Crystal  Symmetry  Method  Resistivity × MFP, worst axis [×10⁻¹⁶ Ω m²]
monoclinic BiSnPd2Ba  P21/m, #11  r2SCAN+rVV10  47.5
monoclinic GaY2Si2  C2/m, #12  r2SCAN  36.0